DFT results

| Formula | Symmetry | Functional | Result |
|---|---|---|---|
| Au<sub>4</sub>LaSb | F-43m, cubic | PET-OMat-S (machine-learned potential) | conventional cell volume (Z = 4) 530.4 Å³ |
| CoKIO<sub>6</sub> | C222<sub>1</sub>, orthorhombic | r²SCAN+U | conventional cell volume (36 atoms) 519.5 Å³; volume per atom 14.43 Å³ |
| Nb<sub>5</sub>Ta<sub>3</sub>N<sub>8</sub> | Pm, monoclinic | PET-OMAD-S (machine-learned potential) | conventional cell volume 167.1 Å³; number of formula units Z 1; volume per atom 10.44 Å³ |
| AlGaF6 | R-3 | GGA-PBE | conventional cell volume (hexagonal axes, 24 atoms) 288.0 Å³; volume per atom 12.00 Å³ |
| RhNiBaSb<sub>2</sub> | I-4m2, tetragonal | r2SCAN meta-GGA | conventional cell volume 240.9 Å³; number of atoms in the cell 10; volume per atom 24.09 Å³ |
| RhNiSr<sub>2</sub>O<sub>6</sub> | P2<sub>1</sub>/c, monoclinic | r2SCAN meta-GGA | conventional cell volume 237.2 Å³; number of formula units Z 2 |
| β-V<sub>2</sub>Cu<sub>2</sub>O<sub>7</sub> | - | r²SCAN+U | conventional cell volume 587.4 Å³; number of formula units Z 4 |
| SiSe<sub>2</sub> | P3<sub>1</sub>21, trigonal | PET-OMat-S+D3(BJ) (machine-learned potential) | conventional cell volume (9 atoms) 220.7 Å³ |